First-principles data

crystal; space group; theory; result
YVO4; I41/amd; DFT-HSE06; volume of the conventional unit cell (Z = 4) 317.8 Å³
Al6 Se5 Te1; C2/m; DFT (LDA); "volume of the conventional unit cell 484.2 Å³; number of formula units Z 2; volume per atom 20.18 Å³"
Ge1 N4 Si2; Cc; PET-OMat-S (machine-learned potential); volume of the conventional unit cell (Z = 4) 290.2 Å³
Hg4 S1 Se3; R-3m; rev-vdW-DF2; "volume of the conventional unit cell (hexagonal axes) 566.0 Å³; number of formula units Z 3"
Hf4 Ni1 Si1; P4/mcc; DFT-r2SCAN; "volume of the conventional unit cell 218.6 Å³; number of formula units Z 2; volume per atom 18.22 Å³"
chromium diarsenide; P-6m2; DFT-HSE06; "volume of the conventional unit cell 49.38 Å³; number of formula units Z 1; volume per atom 16.46 Å³"
ordered Cd0.25Zn0.75O; R3m; DFT-PBEsol; "volume of the conventional unit cell (hexagonal axes) 307.9 Å³; number of atoms in the cell 24"
Y5Pd4In; P4/mmm; DFT-PBEsol; volume of the conventional unit cell (10 atoms) 217.1 Å³
Pb1 Pt5 Sb1; P4/mmm; PET-MAD-S 1.6 (machine-learned potential); "volume of the conventional unit cell 128.6 Å³; number of formula units Z 1"
Al1 Pd2 Ta1; P4/mmm; MS0; "volume of the conventional unit cell 59.26 Å³; number of formula units Z 1"
Hf4 Pt1 Zn1; C2/m; SevenNet-l3i5 (machine-learned potential); "volume of the conventional unit cell 238.0 Å³; number of formula units Z 2"
Al2GaSb3; R3; DFT-r2SCAN; volume of the conventional unit cell (hexagonal axes, 36 atoms) 1054 Å³